Calculated properties

Within HSE06 hybrid DFT, cubic thallium manganese fluoride [No. 221] (+1% [001] uniaxial strain) is found to have a total magnetic moment per atom of 0.0 μ_B/atom.

orthorhombic Ti3SiN [No. 63] was studied in revTPSS, where its total magnetic moment per atom equals 0.0 μ_B/atom.

Within r2SCAN meta-GGA, tetragonal Hf4Fe4Ge7 [No. 139] is found to have a total magnetic moment per atom of 0.0 μ_B/atom.

Within r2SCAN meta-GGA, tetragonal Sc2CoRh [No. 123] is found to have a total magnetic moment per atom of 0.0 μ_B/atom.

triclinic Ba24In15AsP32 [No. 1] was studied in HSEsol, where its total magnetic moment per atom equals 0.0 μ_B/atom.

SrMoO3 [P-1] was studied in r2SCAN+U, where its total magnetic moment per atom equals 0.0 μ_B/atom.

Within r2SCAN meta-GGA, monoclinic Ti8Sn2Te [No. 12] is found to have a total magnetic moment per atom of 0.0 μ_B/atom.

Within r2SCAN+U, monoclinic Ni13Al4Sb2Si2O28 [No. 12] is found to have a total magnetic moment per atom of 0.3 μ_B/atom.

Within DFT (PBEsol), tetragonal Sn4As3Se [No. 139] is found to have a total magnetic moment per atom of 0.0 μ_B/atom.

orthorhombic Nb3MnRu4 [No. 47] was studied in r2SCAN meta-GGA, where its total magnetic moment per atom equals 0.0 μ_B/atom.

Within HSE06 hybrid DFT, monoclinic BeB2C4 [No. 8] is found to have a total magnetic moment per atom of 0.0 μ_B/atom.

hexagonal MgFe6Sn6 [No. 191] was studied in r2SCAN meta-GGA, where its total magnetic moment per atom equals 0.0 μ_B/atom.

Within r2SCAN+rVV10, Co2GaTaS6 [P21/m] is found to have a total magnetic moment per atom of 0.0 μ_B/atom.

Within r2SCAN+U, tetragonal GaCrTeO6 [No. 102] is found to have a total magnetic moment per atom of 0.0 μ_B/atom.

monoclinic In4SbS8 [No. 8] was studied in DFT (PBEsol), where its total magnetic moment per atom equals 0.0 μ_B/atom.

cubic trimanganese silicide [No. 225] (-0.5% [111] uniaxial strain) was studied in rSCAN, where its total magnetic moment per atom equals 0.7 μ_B/atom.

Within r2SCAN meta-GGA, triclinic Fe16Al4Ge3O32 [No. 1] (remark: the magnetic order is undecided) is found to have a total magnetic moment per atom of 0.5 μ_B/atom.

Within r2SCAN meta-GGA, monoclinic BeGaSiN3 [No. 9] is found to have a total magnetic moment per atom of 0.0 μ_B/atom.

Within r2SCAN meta-GGA, ThPu2N4 [Cmcm] is found to have a total magnetic moment per atom of 1.1 μ_B/atom.

Within HISS, orthorhombic FeCoB2 [No. 44] (in the unit cell of FeRuB2) is found to have a total magnetic moment per atom of 0.8 μ_B/atom.

Within r2SCAN+rVV10, monoclinic GeSiB5 [No. 12] is found to have a total magnetic moment per atom of 0.0 μ_B/atom.

monoclinic Ac2NiMnO6 [No. 12] was studied in r2SCAN+U, where its total magnetic moment per atom equals 0.5 μ_B/atom.

Within r2SCAN meta-GGA, rhombohedral Ti3Mo2N5 [No. 166] is found to have a total magnetic moment per atom of 0.0 μ_B/atom.

ScFe2Ga4 [I4/mmm] (at 4 GPa) was studied in DFT (PBEsol), where its total magnetic moment per atom equals 0.5 μ_B/atom.